Formula & Functional & Remark & Normal stiffness [GPa/nm] \\
\hline
2L-Al$_2$Si$_4$O$_{11}$ & r²SCAN+rVV10 & this method failed a lab check: normal stiffness & 72.1 \\
bilayer Mg3Si4O10(OH)2 & r²SCAN+rVV10 & this method failed a lab check: normal stiffness & 76.6 \\